* AgCu [P3m1]: EAM (force field) cell volume (4 atoms) 59.58 Å³
* Li2PbGeS4 [I-42m]: rev-vdW-DF2 cell volume (Z = 2) 343.5 Å³
* L12 triiron aluminide: DFT-PBEsol cell volume (4 atoms) 46.69 Å³, volume per atom 11.67 Å³
* Li3Cu3V2Se8 [R3m]: DFT (r2SCAN) cell volume (hexagonal axes) 1177 Å³, number of atoms in the cell 48